Task: estimate the DFT-r2SCAN result for Ta2ZnC (P6_3/mmc).
Answer: D(EF) with spin-orbit interaction 0.17 per eV per atom and cohesive energy with SOC 6.48 eV/atom

Task: estimate the DFT-r2SCAN result for Ba2Ir3O8 (C2/m).
Answer: modulus of elasticity in shear 34.3 GPa, modulus of elasticity 94.0 GPa, transverse contraction ratio 0.37, density 8.27 g/cm^3, bulk modulus under hydrostatic loading 115 GPa and universal anisotropic index 2.2

Task: estimate the r²SCAN+rVV10 result for body-centered cubic Mo(100) deposited on monoclinic BiScO3(010) (remark: this method failed a lab check: work of separation).
Answer: work per unit area to separate the interface into two free surfaces 3.05 J/m²

Q: What does DFT-PBEsol give for a neutral Se vacancy in a sheet of CaMgP2Se6 (supercell size: 30 atoms) (remark: doubtful)?
A: The ionisation energy is 6.22 eV.

Task: estimate the r²SCAN+rVV10 result for amorphous Y55Hf45 oxynitride with 27% N (remark: a learned potential made the glass; this method failed its lab check; its conductivities tend to be low).
Answer: Allen–Feldman thermal conductivity κAF at 300 K 0.818 W/(m K) and thermal diffusivity κ/(ρc) at 300 K 0.352 mm²/s

Task: estimate the r²SCAN+U result for LiFeSi2O6 pyroxene (P2_1/c) (at a temperature of 600 K).
Answer: κL along a in a single 100 nm grain 2.0 W/(m K), grain-interior phonon thermal conductivity parallel to b at 100 nm grain size 2.2 W/(m K) and c-axis lattice thermal conductivity of a single 100 nm grain 3.8 W/(m K)

Q: What does a hydrogen-like model (on r²SCAN's band mass) give for a Sb atom occupying a Sn lattice site in ZnSn3O7 (P-1) (remark: a hydrogen-like estimate)?
A: The EC − ED (HSE06) is 0.02 eV and the HSE06-calculated depth ΔE of the deepest defect level from the closer of Ec and Ev is 0.02 eV.

Task: estimate the DFT-r2SCAN result for Y2Fe5B4 (Fmmm).
Answer: real part of the dielectric constant at a wavelength of 633 nm 4.2 and imaginary part of the dielectric function at 633 nm 16

Task: estimate the GAM result for Cu3PS4 (P-43m).
Answer: Poisson's ratio (Hill) 0.299, longitudinal sound velocity vl (polycrystalline) 4.848 km s⁻¹, isotropic aggregate VS 2.595 km s⁻¹ and ΘD (elastic) 326.9 K

Q: What does DFT-r2SCAN give for BaCaMgP2 (Cmc2_1)?
A: The refractive index na (E ∥ a) is 2.737, the n (E ∥ b) is 2.755 and the n (E ∥ c) is 2.720.

Task: estimate the DFT-r2SCAN result for Ti5C4O (Immm).
Answer: Ti–C nearest-neighbor distance 2.06 Å and Ti–O nearest-neighbor distance 2.15 Å

Task: estimate the DFT-r2SCAN result for Na2GaF5 (Cmcm).
Answer: hole effective mass along [001] 4.0 m₀ and b-axis hole effective mass 22 m₀

Q: What does a dielectric-dependent hybrid with spin–orbit coupling give for BaSn0.25Ti0.75O3/AgNbO3 (substrate: GdScO3(001))?
A: The ΔEv (first layer relative to the second layer) is -0.688 eV, the calculated band gap of the first layer is 3.521 eV and the calculated band gap of the second layer is 2.268 eV.

Q: What does r²SCAN+rVV10 give for a-Se0.78In0.14Sn0.08 (remark: a learned potential made the glass; this method failed its lab check; its conductivities tend to be low)?
A: The Allen–Feldman thermal conductivity κAF at 300 K is 0.152 W/(m K) and the thermal diffusivity κ/(ρc) at 300 K is 0.112 mm²/s.

Q: What does DFT-r2SCAN give for CrFe2Pt9 (P4/mmm)?
A: The Cr-site Vzz is -1.23 ×10²¹ V/m², the η of the EFG at Cr is 0.00, the magnitude of the Cr quadrupole coupling constant is 4.45 MHz, the highest nuclear quadrupole resonance frequency of chromium is 2.23 MHz, the Fe-site Vzz is -0.82 ×10²¹ V/m² and the η of the EFG at Fe is 0.00.

Q: What does r²SCAN+rVV10 give for R-3m Bi(0001) on Fm-3m HgF2(111)?
A: The shortest nearest-neighbour distance across the interface is 2.53 Å and the dipole potential step across the interface is -2.04 eV.

Q: What does Boltzmann equation in r²SCAN give for Ag2AlBS4 (I-4)?
A: The off-diagonal share of the lattice thermal conductivity at 300 K from r2SCAN Boltzmann transport is 14.93 %, the κph anisotropy ratio (max/min, 300 K, r2SCAN-BTE) is 1.10, the lattice contribution to the thermal conductivity along the least conducting axis at 300 K, calculated by solving the BTE with the r²SCAN functional is 1.16 W/(m K), the average phonon linewidth-to-frequency ratio at 300 K from the Boltzmann transport equation with r2SCAN is 3.72 % and the average lattice thermal conductivity at 300 K from the Boltzmann transport equation with r2SCAN is 1.24 W/(m K).

Task: estimate the PET-MAD, by classical dynamics at 300 K result for Sc4NiAg3 (P4/mmm) (temperature: 1200).
Answer: linear CTE at 300 K (MD, universal potential) 15.7 10⁻⁶/K

Task: estimate the DFT-PBEsol result for a neutral Ba vacancy (site 1 of 2) in BaH2At (Cm) (supercell size: 32 atoms).
Answer: calculated maximum gap around the Fermi energy 2.935 eV and calculated energy gap between occupied and unoccupied states 0.000 eV

Q: What does r²SCAN+rVV10 give for RbLiTiSe3 (C2/c)?
A: The Ti–Se nearest-neighbor distance is 2.32 Å, the Li–Se nearest-neighbor distance is 2.54 Å and the Rb–Se nearest-neighbor distance is 3.44 Å.

Q: What does LAK give for Ca2FeIr4Ge3 (P-4m2) (remark: doubtful: it includes the strain energy of another functional's geometry)?
A: The E_form is -0.63 eV/atom.

Task: estimate the PET-OMat-S (machine-learned potential) result for a Zr atom occupying a Ta lattice site in TaCo2Cu (P4/mmm) (1 of 8 replaced).
Answer: substitutional energy -0.35 eV

Q: What does DFT-r2SCAN give for YNiIr2Al4 (R-3m)?
A: The interband ε2 at 0.5 eV is 61, the interband ε2 at 0.75 eV is 40, the interband ε2 at 1 eV is 36, the interband ε2 at 1.25 eV is 26, the interband ε2 at 1.5 eV is 19 and the interband ε2 at 2 eV is 14.

Task: estimate the PET-OMAD-S+D3(BJ) (machine-learned potential) result for Ga2Se2S (Cm) (-4.5% biaxial strain parallel to (100), zero out-of-plane strain).
Answer: lowest optical phonon frequency at Γ (imaginary shown as negative) 48.38 cm-1

Q: What does r²SCAN+rVV10 give for InSnBi2 (P4/mmm)?
A: The (ρλ)_max (worst transport axis) is 9.01 ×10⁻¹⁶ Ω m².

Task: estimate the r²SCAN with spin–orbit coupling result for HgGeS (Pmmn) (remark: The undoped crystal's own electrons and holes change the coefficient by 10 μV/K or more up to 10²⁰ per cm³ at 300 K, up to 10²⁰ at 600 K and up to 10²⁰ at 900 K, and the second set's often at heavier doping and lower temperature too. Those values, of which some even have their sign reversed, hang on the overlap, and on giving electrons and holes the same relaxation time. r2SCAN can close a real gap. HSE06 gives these bands no gap).
Answer: Seebeck coefficient S of the undoped material at 300 K -8 uV/K, Seebeck coefficient S of the undoped material at 600 K -14 uV/K and Seebeck coefficient S of the undoped material at 900 K -23 uV/K

Q: What does r²SCAN with spin–orbit coupling give for grattarolaite (Fe3O3(PO4)) (R3m)?
A: The magnetocrystalline anisotropy K is -0.16 MJ/m³ and the magnetic anisotropy energy (MAE) is -0.042 meV per magnetic atom.

Task: estimate the r²SCAN+rVV10 result for 1T-ZrSe2 (P-3m1).
Answer: cell volume per atom 25.6 Å3/atom

Q: What does DFT-r2SCAN give for Y2CoVN4 (P2_1/m)?
A: The E_form is -1.17 eV/atom.

Q: What does WC give for Cs2TaOI4Br (I4mm) (remark: doubtful)?
A: The direction-averaged hole mass mh (harmonic mean) is 0.627 m₀.

Task: estimate the PET-MAD-S 1.6 (machine-learned potential) result for ZrTa2C (C2/m).
Answer: cell volume per atom 16.3 Å3/atom

Task: estimate the HSE06 with spin–orbit coupling result for n-type carriers in BaPd(PO4)2 (C2/m).
Answer: thermopower at 600 K for a doping level of 1e+18 cm⁻³ -752 uV/K, thermopower at 600 K for a doping level of 1e+19 cm⁻³ -554 uV/K, thermopower at 600 K for a doping level of 1e+20 cm⁻³ -356 uV/K and thermopower at 600 K for a doping level of 1e+21 cm⁻³ -160 uV/K